DFT results

DFT (r2SCAN) run on CdZn₅S₅Se (space group #156) finished: volume of the conventional unit cell (12 atoms) = 252.0 Å³
EAM (force field) run on CuAu₂ (space group #15) finished: volume of the conventional unit cell = 178.2 Å³, number of formula units Z = 4
DFT (PBEsol) run on YHfRuO₆ (space group #163) finished: volume of the conventional unit cell (Z = 2) = 228.6 Å³, volume per atom = 12.70 Å³
AM05 run on gallium trichloride (space group #12) (remark: it relaxed far from the starting structure) finished: volume of the conventional unit cell = 1102 Å³, number of formula units Z = 4